Simulation summary

| formula | symmetry | functional | result |
|---|---|---|---|
| CuNiF₆ | R3̄ | r2SCAN+U | cell volume V (hexagonal axes, 24 atoms) 269.5 Å³ |
| Ti₆CdSn | Pmm2 | GGA-PBEsol | cell volume V 138.5 Å³; number of atoms in the cell 8 |
| magnesium orthogermanate | Imma | r²SCAN | cell volume V 289.0 Å³; number of formula units Z 4 |
| Sr₂AuP | R3m | r²SCAN | cell volume V (hexagonal axes) 382.3 Å³; number of atoms in the cell 12 |
| Li₂SiSe₃ | Imm2 | SG4 | cell volume V 267.3 Å³; number of formula units Z 2 |
| BaSrZrTaO₆ | P4/nmm | r²SCAN | cell volume V 279.5 Å³; number of atoms in the cell 20; volume per atom 13.97 Å³ |
| Sc6NiRh5 | Immm | r²SCAN | cell volume V (24 atoms) 394.1 Å³ |
| La3Ni2RuAl3 | P-62m | r²SCAN | cell volume V 183.2 Å³; number of atoms in the cell 9 |